DFT results

formula, symmetry, functional, result
MnRhPt3, "Cmcm, no. 63", r²SCAN, largest sphere-integrated spin magnetisation 3.97 Bohr magnetons
Ta3Nb2Fe2, I4/mmm, r²SCAN, largest sphere-integrated spin magnetisation 1.73 Bohr magnetons
RbBa2V2F11, "I4/mmm, no. 139", r²SCAN+U, largest sphere-integrated spin magnetisation 1.52 Bohr magnetons
Zn2Co3O8, P-1, r²SCAN+U, largest sphere-integrated spin magnetisation 1.01 Bohr magnetons
BaSrSb, P4/nmm, r²SCAN+rVV10, largest sphere-integrated spin magnetisation 0.21 Bohr magnetons
Cd2MnBr6, "P-31m, no. 162", r²SCAN+U+rVV10, largest sphere-integrated spin magnetisation 4.57 Bohr magnetons
ZnCrO(PO4), "C2/c, no. 15", r²SCAN+U, largest sphere-integrated spin magnetisation 2.35 Bohr magnetons; ΔE (lowest non-altermagnetic order minus lowest altermagnetic order) -1.3 meV per magnetic atom
TlMnInCl4, "P21/m, no. 11", r²SCAN+U+rVV10, largest sphere-integrated spin magnetisation 4.28 Bohr magnetons
ZnCrIrO6, "P42nm, no. 102", r²SCAN, largest sphere-integrated spin magnetisation 1.68 Bohr magnetons; ΔE (lowest non-altermagnetic order minus lowest altermagnetic order) -11 meV per magnetic atom
AgBiVO5, P-1, r²SCAN, largest sphere-integrated spin magnetisation 0.41 Bohr magnetons
CrMn4Al3, P4/mmm, r²SCAN, largest sphere-integrated spin magnetisation 3.21 Bohr magnetons
Cr2Pd9Bi, "P4/mmm, no. 123", r²SCAN, largest sphere-integrated spin magnetisation 3.43 Bohr magnetons